First-principles data

Compound; Symmetry; Method; Direction-averaged hole mass [m0]
Lu2Te3; Fddd; r2SCAN, averaged at 300 K, over all directions; 0.47